We ran PBEsol on FeCoP (Pnma, No. 62) and found that its unit cell volume is 125.6 Å³ and its number of formula units Z is 4.
We ran r2SCAN on body-centered cubic Ta and found that its unit cell volume is 36.19 Å³, its number of atoms in the cell is 2 and its volume per atom is 18.09 Å³.
We ran PBEsol on DyMn2GeSi (I4mm) and found that its volume of the unit cell is 155.7 Å³, its number of formula units Z is 2 and its volume per atom is 15.57 Å³.
We ran r2SCAN on anti-La2O3-type Mg3N2 and found that its unit cell volume (5 atoms) is 56.90 Å³ and its volume per atom is 11.38 Å³.